Calculated properties

r²SCAN+rVV10 gives Na2 Pa1 S4 Sr1 in I-4m2 a magnetic moment of 0.00 μB/formula unit.
r2SCAN gives Au7 Ca1 Sr12 in R-3 a net moment per formula unit of 0.00 μB.
r²SCAN+rVV10 gives B1 Li5 O4 in Pbca a net magnetic moment of 0.00 μB/formula unit.
r2SCAN gives Ga4 Mg1 Sr1 in P-6m2 a net moment of 0.00 μB per formula unit.
PBE+U predicts that Fe2 Nb2 O9 Sr1 in Aea2 has a total magnetic moment per formula unit of 0.00 μB.
LDA (VWN) predicts that Au1 Co2 Sn1 in P4/mmm (remark: another spin order may be lower) has a magnetic moment of 1.16 μB per formula unit.
PBEsol gives Mn1 Pb2 S3 in C2/m a total spin moment per formula unit of 0.00 μB.
r2SCAN predicts that Al5 Co6 Mn1 in Cmmm has a magnetic moment per formula unit of 0.00 μB.
optB86b-vdW gives β-As2Te3 in R-3m a magnetic moment of 0.00 μB/formula unit.
r2SCAN predicts that O6 Sr2 Ta1 Zn1 in C2/m has a total magnetic moment of 1.0 μB/formula unit.
r2SCAN predicts that Cu5 Ni7 in Pmm2 (remark: other calculations of this phase find no net moment) has a magnetic moment of 3.89 μB per formula unit.
HSE03 gives Al1 La2 O6 Ru1 in P4/mmm (remark: another spin order may be lower) a total magnetic moment of 1.00 μB per formula unit.
r²SCAN+rVV10 gives In3 Rb2 Sb3 Te1 in Cm a total spin moment of 0.00 μB per formula unit.
optB88-vdW predicts that Fe1 In1 Ru2 in R-3m has a magnetic moment of 0.00 μB/formula unit.
PBE gives As2 Cu3 K1 Na2 in R-3m a magnetic moment of 0.00 μB per formula unit.
r²SCAN+rVV10 predicts that ilmenite-type MgSnO3 in R-3 has a net magnetic moment of 0.00 μB/formula unit.
r2SCAN predicts that Pt6 Sc1 V1 in Fm-3m has a total magnetic moment of 1.14 μB/formula unit.
r2SCAN predicts that Pd1 Pt2 Sn3 Ti3 in P3m1 has a total magnetic moment per formula unit of 0.00 μB.
r2SCAN predicts that Al1 Ge2 Si3 Zr3 in Cmcm has a magnetic moment of 0.00 μB/formula unit.
r²SCAN+rVV10 gives Co1 La1 Si1 in P4/nmm (remark: the magnetic order is undecided) a total magnetic moment of 0.00 μB/formula unit.
HSE06 predicts that Co1 Cu1 Fe1 Ge1 Sn1 in Pmma (remark: another spin order may be lower) has a total magnetic moment of 3.82 μB per formula unit.
r²SCANh predicts that Ag1 In1 O8 Se2 in C2/m has a net moment of 0.00 μB/formula unit.
HSE06+D3 gives Ba2 Cu2 F1 Mg1 O5 Sc1 Se1 Sr2 Te1 in Pmma a magnetic moment of 0.00 μB/formula unit.
r2SCAN gives CsRh2As2 in I4/mmm a total spin moment of 0.00 μB per formula unit.